DFT results

formula  space group  system  functional  remark  result
LaMnGe3  P63/mmc  -  r²SCAN  -  plasma energy 3.68 eV; rms electron group velocity at EF 5.07 ×10⁵ m/s; ρ0λ product 20.3 ×10⁻¹⁶ Ω m²; smallest intraband plasma frequency 3.10 eV; ωp,max 4.61 eV; ρλ along the most favorable axis 13.4 ×10⁻¹⁶ Ω m²
ZnNi2O4  I41/a  -  r2SCAN+U  -  shortest Ni–O distance 1.89 Å; shortest Zn–O distance 1.95 Å
delta-Al3Ni2  -  [11-20] axis strained uniaxially by -1%  GGA-PBEsol  without LO-TO splitting  highest optical phonon frequency at Γ 384 cm^-1
GaAlSSe2  Cc  (010) surface, 5.7 Å film  r²SCAN  -  surface EA 4.04 eV